compound	space group	method	result
KNiGa8	Fm-3m	r²SCAN	volume of the unit cell 808.8 Å³; number of formula units Z 4
CaNiSi2	Cmcm	r2SCAN+rVV10	volume of the unit cell (Z = 4) 264.3 Å³; volume per atom 16.52 Å³